First-principles data

strained cells' stresses (r2SCAN+U) predicts that Ba2CuScO4 in P4/mmm has a longitudinal elastic stiffness given to AMSET of 147 GPa.
r2SCAN+U predicts that Ca2Fe(BO3)2 in #2 has a mean Fe spin magnetic moment including the spin polarization it induces of 4 Bohr magnetons.
r2SCANh gives SrGa4O7 in #15 a net magnetic moment μ of 0.00 μB per atom.
r2SCAN with HSE06 band edges gives a Mg substitutional on Ga in yttrium gallium garnet (YGG) (crystallographic site 16a located at 0, 0, 0) (remark: further charges may be stable) a zero-phonon line energy E_ZPL for capture of an electron by the defect with charge 0 of 4.23 eV, a relaxation energy for electron capture in charge state 0 of 1.15 eV, a ⟨ħω⟩ (e⁻ capture, initial q = 0) of 53 meV, a Huang–Rhys factor S (lower bound, electron capture, q = 0) of 21.6, a classical CC-diagram barrier to nonradiative electron trapping by a defect of charge 0 of 2.06 eV and an Eem (radiative e⁻ capture, initial charge 0) of 3.08 eV.
r2SCAN with HSE06 band edges gives the interface between Hf and InGaP2(001) (remark: this method failed a lab check: a barrier's change between two contacts on one III–V crystal; this method failed a lab check: a barrier's change between two nitrides or other such compounds on Si or Ge) a Schottky barrier to the conduction band of 0.79 eV and a Schottky barrier to the valence band of 0.94 eV.
DFT (r2SCAN) gives the (10-10) YRh6P4 surface in #174 a surface energy of 1.58 J/m².
r2SCAN+U gives Fr2Ti2O5 in C2/m (at 300 K) a 50% thermal conductivity accumulation frequency at 100 nm grain size of 75 cm⁻¹ and a 90% thermal conductivity accumulation frequency at 100 nm grain size of 477 cm⁻¹.
DFT (r2SCAN) predicts that La6Mg23Ge in #225 has a density of states at the Fermi level of 0.65 per eV per atom.
DFT (r2SCAN) gives Ra(IO3)2 in C2/c a me* at 5° from c of 0.51 m_e, an effective mass of electrons at an angle of 5° to the normal of the (100) plane of 1.7 m_e and an effective mass of electrons along the crystallographic b axis of 5.9 m_e.
hybrid DFT (HSE06) predicts that CuMnPdO4 in #74 has an ε∞ of 10.8, a refr. index of 3.28, a birefringence Δn of 0.492, a reflectance R (hν < Eg) of 0.284 and an electronic polarizability αe of 14.0 Å³ per formula unit.
DFT (PBEsol) predicts that BaCaAu2Sb2 in #164 has a wavenumber of the lowest-lying optical phonon at the Brillouin zone centre (negative if imaginary) of 20.64 cm⁻¹.
PET-MAD-S 1.6 (machine-learned potential) predicts that MgAg2GeSe4 in #82 (uniaxially strained by +1.6% along [100]) has a wavenumber of the lowest-lying optical phonon at the Brillouin zone centre (negative if imaginary) of 22.39 cm⁻¹.